Q: What does r²SCAN+rVV10 give for SrB2Se6 (Cmce)?
A: The unit cell volume is 877.7 Å³ and the number of atoms in the cell is 36.

Task: estimate the r²SCAN result for NaPSSe2 (Immm).
Answer: unit cell volume (20 atoms) 550.8 Å³ and volume per atom 27.54 Å³

Task: estimate the GGA-PBEsol result for AlB2-type MoB2.
Answer: unit cell volume (Z = 1) 25.92 Å³

Task: estimate the HSEsol result for CdIn32Sn8S31 (P1).
Answer: unit cell volume 1891 Å³ and number of formula units Z 1

Q: What does r²SCAN+rVV10 give for WSb2F (P3, trigonal)?
A: The unit cell volume is 1616 Å³, the number of formula units Z is 18 and the volume per atom is 22.45 Å³.

Task: estimate the r²SCAN result for Sc2Hf2Ir3 (R-3m).
Answer: unit cell volume (hexagonal axes, 21 atoms) 398.8 Å³ and volume per atom 18.99 Å³

Task: estimate the r²SCAN+rVV10 result for Ba3PbCl8 (Pm-3m, cubic).
Answer: unit cell volume (Z = 1) 374.2 Å³

Task: estimate the GGA-PBE result for Mn6PtNiN2 (P4/mmm).
Answer: unit cell volume (Z = 1) 105.7 Å³